compound, space group, system, theory, remark, result, experiment
alpha-cristobalite aluminium phosphate, -, -, r2SCAN, -, highest polar LO phonon frequency 1259 cm-1, -
tetragonal YSc2SnB, P4/mmm, -, r2SCAN, -, percentage of solar radiation absorbed by an opaque slab 52 %; luminous transmittance T_lum for a 10 nm thin film 25 %; hyperbolic bandwidth 0.00 eV; average interband contribution to Im(ε) in the 800–2500 nm range 17, -
2H-aluminum nitride, -, substitutional carbon impurity at the nitrogen site, r2SCAN with HSE06 band edges, -, "ZPL (e⁻ capture at q = 0) 3.70 eV; mean phonon energy of the q → q − 1 electron-capture transition with q = 0 83 meV; free-to-bound emission peak (radiative electron capture, initial q = 0) 3.06 eV", -
monoclinic Li2B6O9F2, Cc, "oxygen-on-fluorine antisite defect, position 4a, x/a = 0.27, y/b = 0.36, z/c = 0.15", r2SCAN with HSE06 band edges, -, "ZPL (e⁻ capture at q = 0) 5.65 eV; Franck-Condon shift dFC for capture of an electron by a center of charge 0 1.51 eV; mean phonon energy of the q → q − 1 electron-capture transition with q = 0 114 meV; lower-bound estimate of the Huang–Rhys parameter S for electron trapping in charge state 0 13.2; classical barrier height Eb for radiationless electron capture at defect charge 0 2.83 eV; free-to-bound emission peak (radiative electron capture, initial q = 0) 4.14 eV", -
Ti5Ge2.25Ga0.75, P63/mcm, random substitutional alloy, r2SCAN, -, E_mix -6.9 meV atom⁻¹; regular-solution coefficient of the mixing energy -0.098 eV per shared site; net spin moment ms 0.01 Bohr magnetons per atom; density 5.86 g/cm^3; departure of the cell volume from Vegard's law (positive if larger) -0.1 %, -
Bi3SbSe2Te4, Pm, -1% biaxial strain in the (010) plane, r2SCAN+D3(BJ), -, ΔE vs. the undeformed cell 1.363 meV atom⁻¹; half-trace of the in-plane stress tensor (compression negative) -0.663 GPa, -
orthorhombic Ba4Ag3Zn, Pmm2, -, r2SCAN, -, elastic stiffness C11 32.0 GPa; elastic stiffness C12 20.6 GPa; elastic stiffness C13 14.2 GPa; elastic stiffness C22 34.7 GPa; elastic stiffness C23 20.5 GPa; elastic stiffness C33 24.6 GPa, -
rhombohedral Na4La3NpTe8, R-3m, -, r2SCAN+rVV10, -, hull distance 1 meV atom⁻¹; cohesive energy Ec 4.20 eV atom⁻¹; density 5.43 g/cm^3; DFT+SOC formation energy -1.528 eV atom⁻¹, -
double perovskite tricalcium tungstate, -, "calcium interstitial, in the growth regime where the defect forms most readily", r2SCAN with HSE06 band edges, further charges may be stable, energy of formation for net charge +2 with the electron chemical potential at the VBM -3.53 eV; energy of formation for net charge +1 with the electron chemical potential at the VBM 0.17 eV, -
orthorhombic ScTa2C3, Immm, -, r2SCAN, -, absolute value of eQV_zz/h at the tantalum nucleus 257 MHz; highest NQR transition frequency for Ta 54.9 MHz, -
tetragonal MgNbAu2, P4/mmm, -, r2SCAN, -, average Mg Bader charge 1.59 e; average Nb Bader charge 1.11 e; average Au Bader charge -1.35 e, -
Cs2HgH2Br6, C2/m, -, r2SCAN+rVV10, -, "m*h,b 0.64 m_e; hole effective mass at 5° from the c axis 3.2 m_e; hole effective mass at 5° from the normal to the bc plane 32 m_e", -
Li2Mg2O3, R-3m, -, r2SCAN, -, net spin moment 0.00 Bohr magnetons per atom, -
hexagonal MnPt3, P63/mmc, -, PBEsol+DMFT, -, max. long-lived d moment (PM state) 3.881 Bohr magnetons; maximum instantaneous local moment of a d shell 3.999 Bohr magnetons, -
tetragonal InAl4PSb4, I-4, -, PBEsol, -, incompressibility 57 GPa, -
triclinic C24H24FeN6O2S2, P-1, -, r2SCAN+rVV10, -, mean Bader atomic volume of nitrogen 15.4 Å^3; mean Bader atomic volume of hydrogen 5.6 Å^3; mean Bader atomic volume of iron 9.5 Å^3; mean Bader atomic volume of carbon 10.3 Å^3; mean Bader atomic volume of oxygen 13.9 Å^3; mean Bader atomic volume of sulfur 29.8 Å^3, -
rhombohedral LiSr3SbO6 (01-12) surface, R-3c, "top layer a half layer of LiSr, then O, from the bulk band edges", r2SCAN, -, surface ionization potential 3.65 eV, -
cubic Cs4HF3, Pm-3m, -, r2SCAN with spin–orbit coupling, -, spin splitting ΔEVB 0.00 meV; valence-band linear Rashba/Dresselhaus spin-splitting coefficient 0.00 eV Å; conduction-band split-off energy 0.00 eV; spin splitting of the conduction band 0.00 meV; spin-splitting strength α in the conduction band 0.00 eV Å, -
tetragonal BaGaAlTe4, P4/nbm, substitutional magnesium impurity at the gallium site, r2SCAN+rVV10 with HSE06 band edges, further charges may be stable, unpaired electron count at charge 0 1; unpaired electron count at charge -1 0.00, -
fluorite cadmium(II) fluoride, -, -, vdW-DF2, -, elastic stiffness constant C33 157 GPa; elastic stiffness constant C44 17.0 GPa; elastic stiffness constant C66 17.0 GPa, C44 = 21.8 GPa (cubic)
orthorhombic K4Na2Li2Te3Se, Fmm2, -, PBEsol, -, electron effective mass m* 0.23 m_e, -
Ca2PtO4, Pbca, -, r2SCAN, -, calculated energy band gap 1.26 eV, -
orthorhombic calcium orthostannate, Pbam, -, PBEsol, -, min. optical phonon freq. at Γ (imag. as negative) 103.9 cm-1; ⟨ε∞⟩ 4.012; directionally averaged long-wavelength refractive index 2.003, -
trigonal PdSb2O6, P-31m, -, r2SCAN, -, hull distance 15 meV atom⁻¹; cohesive energy Ec 4.13 eV atom⁻¹; density 6.69 g/cm^3; DFT+SOC formation energy -1.210 eV atom⁻¹, -
Rb2PtF6, P-3m1, -, r2SCAN0, -, cell volume per atom 16.1 Å^3/atom, -
monoclinic Ti8Co3Ni, C2/m, -, r2SCAN, -, density 5.926 g/cm^3; mean NN distance 2.590 angstrom; length of lattice vector a 8.476 angstrom; b 8.468 angstrom; c-axis length 5.274 angstrom; lattice angle β of the conventional cell 113.7 °, -
Y2Ge5, Immm, -, r2SCAN, -, cell volume per atom 21.0 Å^3/atom, -
monoclinic sodium orthoniobate, C2/m, -, r2SCAN shifted to the HSE06 gap, -, principal refractive index at 589 nm (axis inclined 34° to c) 1.88; RI at 589 nm (along b) 1.88; refractive index at 589 nm in a direction 15° from the a axis 1.89, -
orthorhombic NaPdPtO4, Imma, -, r2SCAN, -, electron effective mass along the a axis 1.2 m_e; electron effective mass along the c axis 1.5 m_e; electron effective mass along the b axis 1.6 m_e, -
hexagonal LaFe2Ni3, P6/mmm, -, r2SCAN, -, n(La 5d) per atom summed over filled states 2.6; occupied La 5d band centre relative to EF -3.05 eV; n(La 4f) per atom summed over filled states 0.2; occupied La 4f band centre relative to EF -2.02 eV; n(Fe 3d) per atom summed over filled states 6.6; occupied Fe 3d band centre relative to EF -3.41 eV, -
cubic CdZn3Se4, P-43m, -, "the study of doping limits (r2SCAN, against HSE06's band edges)", -, "n-type dopability limit below the conduction-band minimum (CBM) -0.37 eV; p-type Fermi-level pinning energy above the valence-band maximum -0.34 eV; lower of the two doping limits, each measured into the gap from its band edge -0.37 eV", -
rhombohedral VCr3B8, R-3m, -, r2SCAN, -, calculated energy band gap 0.00 eV, -